First-principles data

Within BEEF-vdW, Al₄SiC₄ (space group Pnma, no. 62) (compare: mixture) is found to have a BEEF-vdW formation energy of -0.100 eV atom⁻¹, a BEEF-vdW ensemble standard deviation of the formation energy of 0.203 eV atom⁻¹, an ensemble spread of the energy of decomposition into competing phases of 2 meV per atom and a fraction of ensemble samples in which its formation from the competing phases is energetically favourable of 0.00 %.